Simulation summary

Crystal, Space group, Case, Functional, Linear specific heat coefficient γ [mJ/(mol K²)]
V4ZrS10, "P-3m1, no. 164", -1% equibiaxial strain in (0001), PBEsol+DMFT, 60.54
Ti2P, "P-62m, no. 189", -, PBEsol+DMFT, 7.887
TiAuAl, P-6m2, "(11-20) surface, 4.3 Å film", PBEsol+DMFT, 13.137
LaTiIr2Ga, "I-4m2, no. 119", -, PBEsol+DMFT, 9.335
Ru2PtGa4, "I4/mmm, no. 139", -, PBEsol+DMFT, 9.233
VSn2S4Se2, "C2/m, no. 12", -, PBEsol+DMFT, 28.935
CrCo3, -, "(0001)-oriented slab, ~8 Å thick", PBEsol+DMFT, 31.916
MgLu2Ni9, "R3m, no. 160", -, PBEsol+DMFT, 69.04
TiW2AgAl5, "Fmm2, no. 42", "(010) face, d_slab = 6.7 Å", PBEsol+DMFT, 16.272
Mo2Co3Ag2, "R3m, no. 160", -, PBEsol+DMFT, 57.127
TaMoSe2Te2, "P3m1, no. 156", -, PBEsol+DMFT, 9.990
Nb3Ru, Fm-3m, -, PBEsol+DMFT, 5.984